Calculated properties

At the r2SCAN+rVV10 level, a cubic SrS(100)/trigonal CaMg2Sb2(10-11) junction shows a separation work of 0.479 J m⁻², a minimum interfacial distance of 2.55 Å and an interface dipole Δ of -0.862 eV.
At the r2SCAN level, TaNb2AsBi2 (space group Imm2) shows an average volume per atom of 21 Å^3/atom.
At the r2SCAN level, monoclinic La4IrSn (space group C2/c) shows a real part of the dielectric constant at a wavelength of 633 nm of 0.10 and an imaginary part of the relative permittivity at 633 nm of 21.
According to r2SCAN, monoclinic CdSiO3 has a Si–O nearest-neighbor distance of 1.60 Å and a Cd–O nearest-neighbor distance of 2.18 Å.